HSE06 + spin-orbit coupling run on tetragonal Hf2Pt2GaSb (space group I-42d) finished: a-axis Seebeck coefficient α_a (undoped, T = 900 K) = -53 μV/K, Seebeck tensor component S_cc at 600 K without doping = 59 μV/K